DFT results

AlGa2La2 (P4/mbm) | r2SCAN meta-GGA | interband part of Im ε(ω) at a photon energy of 0.5 eV: 35 | interband part of Im ε(ω) at a photon energy of 0.75 eV: 38 | interband part of Im ε(ω) at a photon energy of 1 eV: 40 | interband part of Im ε(ω) at a photon energy of 1.25 eV: 35 | interband part of Im ε(ω) at a photon energy of 1.5 eV: 31 | interband part of Im ε(ω) at a photon energy of 2 eV: 27
Sr5AgAu2 (I4/mcm) | r2SCAN meta-GGA | interband part of Im ε(ω) at a photon energy of 0.5 eV: 61 | interband part of Im ε(ω) at a photon energy of 0.75 eV: 43 | interband part of Im ε(ω) at a photon energy of 1 eV: 39 | interband part of Im ε(ω) at a photon energy of 1.25 eV: 27 | interband part of Im ε(ω) at a photon energy of 1.5 eV: 19 | interband part of Im ε(ω) at a photon energy of 2 eV: 8.6
PtLaGe (P-6m2) | r2SCAN meta-GGA | interband part of Im ε(ω) at a photon energy of 0.5 eV: 21 | interband part of Im ε(ω) at a photon energy of 0.75 eV: 22 | interband part of Im ε(ω) at a photon energy of 1 eV: 38 | interband part of Im ε(ω) at a photon energy of 1.25 eV: 33 | interband part of Im ε(ω) at a photon energy of 1.5 eV: 19 | interband part of Im ε(ω) at a photon energy of 2 eV: 8.8
Sn2CuNiY (I-4m2) | r2SCAN meta-GGA | interband part of Im ε(ω) at a photon energy of 0.5 eV: 25 | interband part of Im ε(ω) at a photon energy of 0.75 eV: 26 | interband part of Im ε(ω) at a photon energy of 1 eV: 15 | interband part of Im ε(ω) at a photon energy of 1.25 eV: 13 | interband part of Im ε(ω) at a photon energy of 1.5 eV: 13 | interband part of Im ε(ω) at a photon energy of 2 eV: 13
BiPd2Cs (Pmmn) | r²SCAN+rVV10 | interband part of Im ε(ω) at a photon energy of 0.5 eV: 8.9 | interband part of Im ε(ω) at a photon energy of 0.75 eV: 8.6 | interband part of Im ε(ω) at a photon energy of 1 eV: 8.5 | interband part of Im ε(ω) at a photon energy of 1.25 eV: 6.1 | interband part of Im ε(ω) at a photon energy of 1.5 eV: 4.2 | interband part of Im ε(ω) at a photon energy of 2 eV: 5.6
Mo3W2Ta3 (Pmmm) | r2SCAN meta-GGA | interband part of Im ε(ω) at a photon energy of 0.5 eV: 57 | interband part of Im ε(ω) at a photon energy of 0.75 eV: 33 | interband part of Im ε(ω) at a photon energy of 1 eV: 27 | interband part of Im ε(ω) at a photon energy of 1.25 eV: 30 | interband part of Im ε(ω) at a photon energy of 1.5 eV: 32 | interband part of Im ε(ω) at a photon energy of 2 eV: 20
Sc2Cu4Zn5 (Fmmm) | r2SCAN meta-GGA | interband part of Im ε(ω) at a photon energy of 3 eV: 11 | interband part of Im ε(ω) at a photon energy of 5 eV: 7.0
Hf4AlSi4 (C2/m) | r2SCAN meta-GGA | interband part of Im ε(ω) at a photon energy of 3 eV: 17 | interband part of Im ε(ω) at a photon energy of 5 eV: 14
Ir12Mg2P7 (P-6) | r2SCAN meta-GGA | interband part of Im ε(ω) at a photon energy of 0.5 eV: 56 | interband part of Im ε(ω) at a photon energy of 0.75 eV: 29 | interband part of Im ε(ω) at a photon energy of 1 eV: 21 | interband part of Im ε(ω) at a photon energy of 1.25 eV: 24 | interband part of Im ε(ω) at a photon energy of 1.5 eV: 17 | interband part of Im ε(ω) at a photon energy of 2 eV: 18
hexagonal close-packed iridium | r2SCAN meta-GGA | interband part of Im ε(ω) at a photon energy of 3 eV: 23 | interband part of Im ε(ω) at a photon energy of 5 eV: 7.6
ordered Ni3Ge0.5Si0.5 (P4/mmm) | r2SCAN meta-GGA | interband part of Im ε(ω) at a photon energy of 3 eV: 9.5 | interband part of Im ε(ω) at a photon energy of 5 eV: 8.0
Zn4Cu2Y (I4/mmm) | r2SCAN meta-GGA | interband part of Im ε(ω) at a photon energy of 0.5 eV: 36 | interband part of Im ε(ω) at a photon energy of 0.75 eV: 32 | interband part of Im ε(ω) at a photon energy of 1 eV: 24 | interband part of Im ε(ω) at a photon energy of 1.25 eV: 32 | interband part of Im ε(ω) at a photon energy of 1.5 eV: 24 | interband part of Im ε(ω) at a photon energy of 2 eV: 18